## V2CSn MAX phase (P63/mmc)
SOGGA11 results
bulk modulus: 131 GPa

## TiIrZn2 (I4/mmm)
r2SCAN results
calculated band gap: 0.00 eV

## orthorhombic Tl₂P₂S₆ (Immm), (031)-oriented surface
r2SCAN+rVV10 results
surface energy: 0.27 J/m²

## tetragonal Zr₂RhPt₉ (P4/mmm)
r2SCAN results
field gradient Vzz (Zr): -0.78 ×10²¹ V/m²
field gradient's asymmetry (Zr): 0.80
quadrupole coupling size (Zr): 3.32 MHz
highest NQR line (Zr): 0.907 MHz
field gradient Vzz (Rh): -2.01 ×10²¹ V/m²
field gradient's asymmetry (Rh): 0.41

## tetragonal BeHgSn₂As₄ (I4̄2m)
r2SCAN+rVV10 results
volume: 24.7 Å³ per atom

## orthorhombic W₂RhPt₃ (Pmn2₁)
r2SCAN results
formation energy: -0.27 eV per atom

## monoclinic SnGe₂S₄Te₂ (Cm), on the lattice of Ti2SnS4Te2
r2SCAN+rVV10 results
mean distance to the nearest neighbour: 2.522 Å
mean distance from the Ge site to its first shell of neighbours: 2.559 Å

## In2TeSe (R3m)
r2SCAN+rVV10 results
formation energy: -0.53 eV per atom

## orthorhombic ScNbO₄ (scandium niobate) (Pnc2), interstitial Sc
HSE06 results
remark: further charges may be stable
transition level above valence band (+3/0): 3.95 eV
transition level below conduction band (+3/0): 0.97 eV

## orthorhombic PaIrS₄ (Cccm)
r2SCAN results
band centre from the valence band top (filled shells, S 3p): -2.98 eV

## tetragonal Ca₂Rh₃CuSb₄ (P4̄m2)
r2SCAN results
interband ε2 (0.5 eV): 59
interband ε2 (0.75 eV): 37
interband ε2 (1 eV): 24
interband ε2 (1.25 eV): 19
interband ε2 (1.5 eV): 14
interband ε2 (2 eV): 8.0

## monoclinic Na₂ScInS₄ (P2/m)
r2SCAN results
electron mass (along a): 0.25 m_e
electron mass (along b): 0.50 m_e
electron mass (normal to the ab plane): 3.2 m_e

## monoclinic Sc₂Cr₄In₃C₃ (C2/c)
r2SCAN results
electrons per atom (filled shells, In 5p): 2.3
band centre from the Fermi level (filled shells, In 5p): -3.23 eV
electrons per atom (filled shells, C 2p): 3.4
band centre from the Fermi level (filled shells, C 2p): -3.70 eV

## tetragonal YPt₄In₄ (P4₂/nmc)
r2SCAN results
density: 11.15 g/cm³
energy above competing phases: 239 meV/atom
cohesive energy: 4.62 eV/atom
states at Fermi level: 0.39 per eV per atom

## rhombohedral K₃Y₃TiSe₈ (R3̄m)
r2SCAN+rVV10 results
distance to the next valence band: 0.00 eV

## triclinic PtB₂S₄O₁₆ (P1̄)
r2SCAN+rVV10 results
bulk modulus: 28 GPa

## tetragonal TaNiIrPt (I4̄m2)
r2SCAN results
states at Fermi level with spin-orbit coupling: 0.66 per eV per atom
cohesive energy with spin-orbit coupling: 6.51 eV/atom

## trigonal Cs₃Pb₂CdCl₉ (P3̄m1)
r2SCAN+rVV10 results
energy above hull: 17 meV/atom
cohesive energy: 3.28 eV/atom
density: 4.18 g/cm³
formation energy with spin-orbit coupling: -1.790 eV/atom

## orthorhombic Li₄TaN₃ (Ibca)
r2SCAN results
remark: without LO-TO splitting
highest zone-center phonon frequency: 865 cm⁻¹

## rhombohedral RbICl₂ (rubidium dichloroiodide) (R3̄m)
HSE03 results
remark: without LO-TO splitting
highest zone-center phonon frequency: 268 cm⁻¹

## tetragonal hafnium tetrafluoride, at 300 K
r2SCAN results
lattice thermal conductivity: 5.7 W/(m K)
isotopically pure lattice thermal conductivity: 5.7 W/(m K)
lattice thermal conductivity in 100 nm grains: 4.4 W/(m K)
lattice thermal diffusivity: 2.0 mm²/s
isochoric heat capacity: 2.87 MJ/(m³ K)
heat capacity weighted anharmonic linewidth percent of frequency: 2.4

## NaRhSi (P4/nmm)
r2SCAN results
density: 4.64 g/cm³
cohesive energy: 4.13 eV/atom
states at Fermi level: 0.342 per eV per atom

## MnAu3 (Pmmn)
r2SCAN results
elastic constant (C11): 196 GPa
elastic constant (C12): 106 GPa
elastic constant (C13): 106 GPa
elastic constant (C22): 170 GPa
elastic constant (C23): 122 GPa
elastic constant (C33): 193 GPa

## monoclinic Sr₂CaAl₂As₄ (C2/m)
r2SCAN and r2SCAN+rVV10 results
static dielectric constant: 16.8

## orthorhombic FeRh₄Ir (Pmmm)
r2SCAN results
elastic constant (C11): 474 GPa
elastic constant (C12): 201 GPa
elastic constant (C13): 123 GPa
elastic constant (C22): 400 GPa
elastic constant (C23): 208 GPa
elastic constant (C33): 456 GPa

## rhombohedral FeNi₂Cu (R3̄m)
r2SCAN results
largest spin moment within a sphere: 2.92 μB

## C8H14ClNO (P21)
r2SCAN+rVV10 results
hole mass (at 2° from a): 2.1 m_e
hole mass (along b): 2.2 m_e

## K2S3O6 (Pnma)
r2SCAN results
bulk modulus: 19 GPa

## rhombohedral KAg₂AsBr₆ (R3)
r2SCAN + spin-orbit coupling results
r2SCAN gap with the coupling: 2.17 eV

## monoclinic Ba₅Zn₂(BO₃)₄F₂ (C2/c)
HSE06 results
calculated band gap: 5.49 eV

## rhombohedral NaLi₂RuF₆ (R3)
r2SCAN results
calculated band gap: 0.90 eV

## orthorhombic Ta₇Nb₅ (Cmmm)
r2SCAN results
unscreened plasma energy of free electrons: 7.57 eV
least unscreened plasma energy over polarisations: 6.74 eV
lowest plasmon: 13.76 eV
plasmonic quality −ε1/ε2 at 633 nm: 0.31
sunlight absorbed by an opaque piece: 31 %
daylight through a 10 nm film: 35 %